Cs2CdTe2 [Ibam] | PBE | unit cell volume 951.0 Å³ | number of atoms in the cell 20
cubic NaTiO2 [Fd-3m] | r2SCAN | volume of the conventional unit cell (Z = 16) 676.5 Å³
hexagonal MoRu3 [P63/mmc] | PBE | unit cell volume (Z = 2) 113.8 Å³
orthorhombic Sc6Co2Ru3 [Immm] | SevenNet-l3i5 (machine-learned potential) | volume of the conventional unit cell 389.8 Å³ | number of atoms in the cell 22